monoclinic CoC4O4·4H2O (space group C2/c)
functional: r²SCAN+U+rVV10
Weiss temperature: -1.1 K

rhombohedral Rb3Na3MnBr8 (space group R-3m)
functional: r²SCAN+U+rVV10
Weiss temperature: -1.7 K

C30H36Cl4Mn2N6 (space group P-1)
functional: r²SCAN+rVV10
Weiss temperature: -0.35 K

trigonal SrSnIrO6 (space group P-31c)
functional: r2SCAN
Weiss temperature: -250 K

monoclinic Sr3CuNb2O9 (space group C2/m)
functional: r²SCAN+U
Weiss temperature: -8.9 K

triclinic C22H28MnN4O6 (space group P-1)
functional: r²SCAN+rVV10
Weiss temperature: -0.79 K

monoclinic RaGdF5 (space group C2/c)
functional: r2SCAN
Weiss temperature: 0.066 K

monoclinic TcO2 (space group P21/c)
functional: r2SCAN
remark: The state that began with all its spins parallel has moments of quite other sizes, and lies 119 meV per spin above this order in r2SCAN, which is far less than in the model. So its spins don't follow the model, and none of these values can be relied on
Weiss temperature: -1320 K

tetragonal BaFeAgP (space group P4/nmm)
functional: r2SCAN
Weiss temperature: -1010 K

trigonal CoS2O6F2 (space group P-3)
functional: r²SCAN+U+rVV10
Weiss temperature: 3.2 K